Computed values

## Pt2O2F3 in C2/c
DFT-r2SCAN results
magnetization M: 0.0 μB/atom

## CaMg14VO16 in Pmmm
r2SCAN+U results
magnetization M: 0.0 μB/atom

## Mn3O4 in I41/a
r2SCAN+U results
magnetization M: 0.0 μB/atom
lab value: Mn3O4 (body-centred tetragonal, I41/amd): saturation moment per atom 0.264 μB

## Li3MnRuO6 in C2
r2SCAN+U results
magnetization M: 0.0 μB/atom

## Sc3AlN4 in R-3m
DFT-r2SCAN results
magnetization M: 0.0 μB/atom

## LaNiO3 in P4/mbm
r2SCAN+U results
magnetization M: 0.2 μB/atom

## Ba2CeFe2O6 in R-3m
r2SCAN+U results
magnetization M: 0.0 μB/atom

## SrPdTeO6 in P312
DFT-r2SCAN results
magnetization M: 0.0 μB/atom